Computed values

SnCdCu2TeSe3 (Cm), Sb_Sn defect, in the growth environment that most promotes this defect | r2SCAN+rVV10 with HSE06 band edges | formation energy for EF in the middle of the band gap 0.72 eV
C12H13Cl3N4O (P-1) | r2SCAN+rVV10 | shortest C–H bond length 1.08 Å | shortest C–O bond length 1.22 Å | shortest N–N distance 1.29 Å | shortest C–N bond length 1.34 Å | shortest C–Cl bond length 1.77 Å
La2Pd2SbP (P-6m2) | r2SCAN | unscreened Drude ħω_p 1.53 eV | minimum Drude plasma frequency over polarization directions 0.56 eV | first (lowest) plasmon energy 13.24 eV | fraction of incident sunlight absorbed by an opaque specimen 54 % | T_vis of a 10 nm film 30 % | width of the energy range where the principal components of Re ε differ in sign 0.06 eV
Zr3CrSe8 (zirconium chromium selenide) (P-3m1) | PBEsol+DMFT | largest paramagnetic-state d-shell local moment at long times 3.116 μB | largest unscreened (instantaneous) d-shell local moment 3.363 μB
Ni6In2N (nickel indium nitride) (Fm-3m) | PBEsol | lowest optical-branch frequency at the BZ center (negative for an imaginary mode) 96.06 cm-1 | electron-phonon coupling constant λ 0.156 | average distance an electron travels between collisions at 300 K 10.75 nm
Hf2MnNi9 intermetallic (P4/mmm) | r2SCAN | electronic density of states N(EF) with SO coupling 0.39 per eV per atom | E_coh with spin-orbit coupling 5.06 eV/atom
YB5O9 (P21/c) | r2SCAN | ∂Eg/∂p 83.0 meV/GPa | calculated band-gap deformation potential dE_g/d ln V -7.58 eV | calculated V(∂Eg^dir/∂V) -7.32 eV | bulk modulus B 91.4 GPa
(0 0 1)-oriented Sc3AsSe2 surface (Immm), outermost layer Se, subsurface Sc | r2SCAN | isotropic surface stress f (tensile positive) 1.0 N/m
K2NpPuSe4 (potassium neptunium plutonium selenide) (P2/m) | r2SCAN+rVV10 | effective mass of holes in the b direction 0.34 m_0 | effective mass of holes at 5° to the a-axis 3.1 m_0 | hole eff. mass (5° from ab-plane normal) 21 m_0
AlGa2AsTe3 (Cm) | r2SCAN+rVV10 | average phonon frequency of the Ga atoms 164 cm-1 | average phonon frequency of the Al atoms 283 cm-1 | average phonon frequency of the As atoms 173 cm-1 | average phonon frequency of the Te atoms 105 cm-1
CoFeSe4 (cobalt iron selenide) (P21/c) | r2SCAN+SOC | Co orbital moment for magnetization along the b axis 0.049 μB
HgLi2GeO4 (I-42m) | AMSET without the carriers' screening of phonons (r2SCAN's bands fitted to HSE06's, with spin-orbit coupling) | n-type carrier mobility at 600 K computed with AMSET 17 cm² V⁻¹ s⁻¹ | peak n-type thermoelectric power factor S²σ at 600 K from AMSET 1.9 μW/(cm K²) | Seebeck coefficient calculated with AMSET at 600 K and an electron concentration of 10¹⁹ cm⁻³ -238 μV/K | peak n-type ZT at 600 K with an assumed lattice thermal conductivity 0.10 | electron mobility μe at 600 K along the second-highest-mobility axis (AMSET) 17 cm² V⁻¹ s⁻¹ | inverse electron lifetime due to polar phonons in the impurity-free crystal at 600 K 288.8 per ps
RuNiPd4 (Amm2) | PET-OMat-S (machine-learned potential) (remark: without LO-TO splitting) | highest phonon wavenumber at q = 0 (without LO–TO splitting) 222 cm-1
Co2SbTe2 (P63/mmc) | r2SCAN+rVV10 | formation energy from the elements -0.11 eV/atom
Zr6Co16Al7 intermetallic (Fm-3m) | r2SCAN | main component Vzz of the EFG tensor at Zr 5.90 ×10²¹ V/m² | Zr-site field-gradient asymmetry parameter 0.09 | absolute value of eQV_zz/h at the zirconium nucleus 25.1 MHz | highest zero-field quadrupole resonance frequency of the Zr nuclei 7.52 MHz
BiVO4 (bismuth vanadium oxide) (P6222) | r2SCAN | calculated band-gap energy 2.70 eV